La₂Ni₄AuGe₃ (P4̄m2) was studied in r²SCAN, where its real relative permittivity (n² − k²) at 633 nm equals -5.0 and its absorptive part ε_2 of the complex permittivity for 633 nm light equals 18.
Within r²SCAN, TiRhIrCu (F4̄3m) is found to have a real relative permittivity (n² − k²) at 633 nm of 13 and an absorptive part ε_2 of the complex permittivity for 633 nm light of 32.
EuGaAl₃ (I4mm) was studied in r²SCAN, where its real relative permittivity (n² − k²) at 633 nm equals 7.1 and its absorptive part ε_2 of the complex permittivity for 633 nm light equals 24.
RbK₂SnSb₃ (Cm) was studied in r2SCAN+rVV10, where its real relative permittivity (n² − k²) at 633 nm equals 12 and its absorptive part ε_2 of the complex permittivity for 633 nm light equals 5.6.
Within r²SCAN, Au5As (P4/mmm) is found to have a real relative permittivity (n² − k²) at 633 nm of -16 and an absorptive part ε_2 of the complex permittivity for 633 nm light of 12.
Ba₄Sb₂N (I4/mmm) was studied in r2SCAN+rVV10, where its real relative permittivity (n² − k²) at 633 nm equals 9.4 and its absorptive part ε_2 of the complex permittivity for 633 nm light equals 2.4.
FeCuP (P4/nmm) was studied in r²SCAN, where its real relative permittivity (n² − k²) at 633 nm equals -0.57 and its absorptive part ε_2 of the complex permittivity for 633 nm light equals 27.
TiNiPd₃ (C2/m) was studied in r²SCAN, where its real relative permittivity (n² − k²) at 633 nm equals 3.3 and its absorptive part ε_2 of the complex permittivity for 633 nm light equals 33.
Within r²SCAN, ErAu₄ (I4/m) is found to have a real relative permittivity (n² − k²) at 633 nm of -5.7 and an absorptive part ε_2 of the complex permittivity for 633 nm light of 22.
Hf₂PdPt₃ (P4mm) was studied in r²SCAN, where its real relative permittivity (n² − k²) at 633 nm equals 4.1 and its absorptive part ε_2 of the complex permittivity for 633 nm light equals 11.
Within r²SCAN, Mg₂Ni₃Ir (R3̄m) is found to have a real relative permittivity (n² − k²) at 633 nm of -11 and an absorptive part ε_2 of the complex permittivity for 633 nm light of 20.
Within r²SCAN, CaLaGa₃ (Cmcm) is found to have a real relative permittivity (n² − k²) at 633 nm of 5.5 and an absorptive part ε_2 of the complex permittivity for 633 nm light of 19.
Sr₂Pt₃Au₄ (Fmmm) was studied in r²SCAN, where its real relative permittivity (n² − k²) at 633 nm equals -2.1 and its absorptive part ε_2 of the complex permittivity for 633 nm light equals 22.
Ca₄AuBi (P2₁/m) was studied in r²SCAN, where its real relative permittivity (n² − k²) at 633 nm equals -0.68 and its absorptive part ε_2 of the complex permittivity for 633 nm light equals 11.
Mn2TaAl (P4/mmm) was studied in r²SCAN, where its real relative permittivity (n² − k²) at 633 nm equals 3.6 and its absorptive part ε_2 of the complex permittivity for 633 nm light equals 18.
PaC (Fm-3m) was studied in r²SCAN, where its real relative permittivity (n² − k²) at 633 nm equals 3.5 and its absorptive part ε_2 of the complex permittivity for 633 nm light equals 9.6.